[DFT (r2SCAN)] Ta3VB8 [P6/mmm]: V spin moment magnitude (with SOC) = 0.37 μ_B